Task: estimate the SevenNet-0 (machine-learned potential) result for InLa3S6 in R3, #146.
Answer: wavenumber of the lowest-lying optical phonon at the Brillouin zone centre (negative if imaginary) 65.31 cm⁻¹

Task: estimate the DFT-HSE06 result for YbY2Te3 in P-3m1.
Answer: computed SOC-corrected band gap 0.00 eV

Q: What does r2SCAN + spin-orbit coupling give for free carriers (electrons) in SnMgAg2Se4 in I-4, #82 (remark: The undoped crystal's own electrons and holes change the coefficient by 10 μV/K or more up to 10¹⁸ per cm³ at 900 K, and the second set's often at heavier doping and lower temperature too. Those values hang on the gap, and on giving electrons and holes the same relaxation time. r2SCAN usually makes a gap too narrow. HSE06 gives these bands a gap of 1.27 eV)?
A: The S (300 K, doping 1e+18 cm⁻³) is -232 μV/K, the S (300 K, doping 1e+19 cm⁻³) is -84 μV/K and the S (300 K, doping 1e+20 cm⁻³) is -25 μV/K.

Task: estimate the DFT-r2SCAN result for GaInHf6 in P4/mmm, #123.
Answer: interband part of Im ε(ω) at a photon energy of 3 eV 14 and interband part of Im ε(ω) at a photon energy of 5 eV 8.6

Q: What does WC give for In2CS in I-42d?
A: The volume per atom is 20.3 Å^3/atom.

Q: What does DFT-r2SCAN give for a (110)-oriented surface of Rh5Mg2GeB2 in P4/mbm, #127?
A: The surface formation energy is 1.77 J/m².

Task: estimate the r2SCAN+rVV10 result for AlSbSe4 in C2/m (at 300 K) (remark: metallic, and in good metals electrons carry most of the heat; the lattice part leaves out scattering by electrons, so may be too high).
Answer: κ_lat (a axis) 1.4 W/(m K), lattice thermal conductivity along the b axis 9.8 W/(m K) and lattice thermal conductivity along the c axis 8.5 W/(m K)

Task: estimate the r2SCAN+rVV10 shifted to the HSE06 gap result for Rb5Br4Cl in I4/mmm, #139.
Answer: n(0) 1.59, high-frequency dielectric constant ε∞ 2.53, refractive index at 589 nm 1.61, Δn (long-wavelength limit) 0.000, Δn(589 nm) 0.000 and reciprocal dispersive power 40

Task: estimate the DFT (LDA) result for CoSi2 in I4/mcm (at 4.5 GPa).
Answer: computed bandgap energy 0.00 eV

Task: estimate the r2SCAN with HSE06 band edges result for a vacant Mg site (Va_Mg) in collinsite (Ca2Mg(PO4)2·2H2O) (remark: further charges may be stable).
Answer: emission linewidth at 300 K for electron capture by the -1 charge state 1.11 eV

Q: What does DFT-PBEsol give for SnLiNO in Pmmn, #59 (at the lattice parameters of LiTiNO)?
A: The electron effective mass m* is 0.33 m0.

Q: What does DFT-r2SCAN give for NaScSiS4 in P21/m?
A: The ΔE_hull is 53 meV per atom, the atomisation energy per atom is 4.51 eV per atom and the density is 2.48 g/cm³.

Q: What does r2SCAN+U+rVV10 give for alpha-CoC2O4·2H2O?
A: The K0 is 35 GPa.

Q: What does SOGGA give for Cr4TaTi in F-43m, #216?
A: The ΔEf is -0.14 eV per atom.

Q: What does r2SCAN with HSE06 band edges give for a substitutional Cl impurity at the O site (Cl_O) in SnB4O7 in Pmn2_1, #31 (lattice site 2a (0 0.77 0.34), growth environment most favourable for its incorporation) (remark: further charges may be stable)?
A: The midgap formation energy is 3.72 eV.

Task: estimate the r2SCAN+rVV10 with HSE06 band edges result for monolayer PtS2 on TiN(100) (remark: this method failed a lab check: a barrier's change between two contacts, against spectra).
Answer: electron Schottky barrier 0.649 eV and hole Schottky barrier 2.002 eV

Task: estimate the PET-OMat-S (machine-learned potential) result for CoLiC2O6 in R-3, #148 (remark: without LO-TO splitting).
Answer: highest Γ-point phonon frequency 1388 cm⁻¹

Task: estimate the rev-vdW-DF2 result for wurtzite InN in P6_3mc, #186 (shear strain of +1.5% between the [1-100] and [0001] directions).
Answer: strain energy 0.494 meV per atom and shear component of the stress tensor 0.659 GPa

Q: What does DFT-r2SCAN give for In4Pt4Sr3 in Immm, #71?
A: The ε′(633 nm) is -5.2 and the imaginary part of the relative permittivity at 633 nm is 14.

Task: estimate the r2SCAN+rVV10 result for C8H11NO2S in P-1.
Answer: average Bader charge of C 0.00 e, average Bader charge of H 0.10 e, average Bader charge of O -1.40 e, average Bader charge of N -1.46 e and average Bader charge of S 3.16 e

Task: estimate the DFT-r2SCAN result for Au2Pd3Mg3 in Pmmm, #47.
Answer: free-carrier plasma frequency 5.46 eV, RMS Fermi velocity 9.45 ×10⁵ m/s, ρ0λ product 16.3 ×10⁻¹⁶ Ω m², lowest Drude plasma frequency 4.98 eV, largest principal plasma frequency 6.02 eV and ρ0λ along the best axis 13.3 ×10⁻¹⁶ Ω m²

Q: What does r2SCAN+rVV10 give for FrCl4F in C2/m?
A: The hole effective mass at 10° from [101] is 1.7 m0, the b-axis hole effective mass is 17 m0 and the hole effective mass at 9° from [10−1] is 23 m0.

Q: What does r2SCAN+U shifted to the HSE06 gap give for NiNaK2F6 in I4/mmm, #139?
A: The direct absorption edge (α = 1 μm⁻¹) is 3.15 eV, the computed absorption onset energy minus bandgap is 0.33 eV, the direct absorption edge (α = 10 μm⁻¹) is 4.79 eV, the absorption coefficient at 589 nm from direct transitions is 0.00 per μm and the ideal solar cell efficiency for a 0.5 μm thick absorber with direct absorption only is 2.9 %.

Q: What does r2SCAN with HSE06 band edges give for a substitutional Li impurity at the Zn site (Li_Zn) in zinkosite (ZnSO4) (remark: further charges may be stable; By its imaginary polar vibration the perfect crystal would distort at 0 K, and these numbers are for the undistorted form)?
A: The no. of unpaired electrons for defect charge 0 is 1 and the no. of unpaired electrons for defect charge -1 is 0.00.

Q: What does DFT-r2SCAN give for the Mössbauer hyperfine parameters of 119Sn in Sn6Pd4Sr in I-42m, #121?
A: The ⟨δ⟩ relative to CaSnO3 or SnO2 is 2.13 mm/s.

Q: What does DFT-r2SCAN give for a (101)-oriented surface of Au2AgCu in P4/mmm, #123?
A: The work function φ is 4.70 eV.

Q: What does DFT-r2SCAN give for Cu2YCeO2Te2 in P4mm, #99?
A: The computed bandgap energy is 0.67 eV.

Q: What does DFT-r2SCAN give for LaSr3B24 in Cmmm, #65?
A: The K0 is 161 GPa.

Q: What does r2SCAN+rVV10 give for amorphous Al46Ba38Hf16 oxide (remark: a learned potential made the glass; this method failed its lab check; its conductivities tend to be low)?
A: The Allen–Feldman κ at 600 K is 0.658 W/(m K).

Q: What does r2SCAN+rVV10 give for CuRb3Se2 in R-3c, #167?
A: The K0 is 19 GPa.

Q: What does N12 give for a substitutional Sr impurity at the La site (Sr_La) in La2C2N4O in C2/c, #15 (site fraction 1/8)?
A: The computed maximum bandgap in the neighbourhood of the Fermi energy is 3.111 eV and the computed HOMO-LUMO energy gap ΔEHL is 0.000 eV.

Task: estimate the r2SCAN shifted to the HSE06 gap result for RbPrC2O6 in C2/c, #15.
Answer: RI at 589 nm (22° from the c axis) 1.58, RI at 589 nm (along b) 1.69 and index of refraction at 43° to the a-axis for a wavelength of 589 nm 1.70